First-principles data

Within r2SCAN, Ti4GaN2 [Cmcm] is found to have an elastic constant (C11) of 338 GPa, an elastic constant (C12) of 131 GPa, an elastic constant (C13) of 123 GPa, an elastic constant (C22) of 307 GPa, an elastic constant (C23) of 136 GPa and an elastic constant (C33) of 328 GPa.